- Mg3ZnS4 in P-43m, temperature: 300: Boltzmann equation in PET-MAD, on a structure that the potential relaxed and DFT didn't average lattice thermal conductivity at 300 K from the Boltzmann transport equation with a machine-learned potential 20.97 W m⁻¹ K⁻¹, BTE-calculated κ_latt in the direction of easiest heat flow at 300 K (ML interatomic potential) 20.97 W m⁻¹ K⁻¹, min. principal κL (300 K, BTE, MLIP) 20.97 W m⁻¹ K⁻¹, ratio of maximum to minimum directional lattice thermal conductivity at 300 K from the Boltzmann transport equation with a machine learning interatomic potential 1.00, MLIP-BTE average κ_lat at 300 K with no isotope scattering 22.37 W m⁻¹ K⁻¹, mean relative phonon linewidth at 300 K (BTE, machine-learning potential) 0.65 %
- Cu2SiSe3 in Cc, Si_i center: r²SCAN with HSE06 band edges (remark: further charges may be stable) emission bandwidth at 300 K for electron capture by a center of charge +2 0.29 eV